Calculated properties

According to r²SCAN+rVV10, Mo(PO4)2 (P-3m1) has a m_h (∥ ab) of 9.1 m₀ and an effective hole mass along the crystallographic c axis of 8.1 m₀.
According to r²SCAN+rVV10, cristobalite-like GeSe2 (I-42d) has a m_h (∥ ab) of 0.94 m₀ and an effective hole mass along the crystallographic c axis of 0.48 m₀.
According to r2SCAN, PuAgCa2O6 (C2/m) has an effective hole mass along the crystallographic c axis of 2.6 m₀ and a hole effective mass along the b axis of 3.1 m₀.
At the r2SCAN level, Cs2Rb5Au3O2 (I4/mmm) shows a m_h (∥ ab) of 1.2 m₀.
According to r2SCAN, CuSm3GeS7 (P63) has a m_h (∥ ab) of 1.0 m₀ and an effective hole mass along the crystallographic c axis of 4.5 m₀.
At the r2SCAN level, InPaB2O6 (C2/c) shows a hole mass 4° off [10−1] of 1.6 m₀, a hole effective mass along the b axis of 1.7 m₀ and a hole mass 8° off [101] of 3.2 m₀.
At the r2SCAN level, GaPdCuO4 (Imma) shows an effective hole mass along the crystallographic c axis of 2.7 m₀, a hole effective mass along the a axis of 3.0 m₀ and a hole effective mass along the b axis of 5.7 m₀.
According to r²SCAN+rVV10, BrF (P212121) has an effective hole mass along the crystallographic c axis of 4.7 m₀, a hole effective mass along the a axis of 5.4 m₀ and a hole effective mass along the b axis of 12 m₀.
According to r²SCAN+rVV10, NaCdSb (Pnma) has a hole effective mass along the a axis of 0.27 m₀, an effective hole mass along the crystallographic c axis of 0.73 m₀ and a hole effective mass along the b axis of 0.85 m₀.
At the r2SCAN level, HgTlLiF6 (P-31c) shows a m_h (∥ ab) of 2.7 m₀ and an effective hole mass along the crystallographic c axis of 2.0 m₀.
At the r2SCAN level, BiSnO2F (P21/m) shows a m_h at 2° to [100] of 0.79 m₀, a hole effective mass m_h* at 2° from the (001) normal of 1.6 m₀ and a hole effective mass along the b axis of 3.5 m₀.
According to r²SCAN+rVV10, GaRbSbH (P3m1) has a m_h (∥ ab) of 0.27 m₀ and an effective hole mass along the crystallographic c axis of 12 m₀.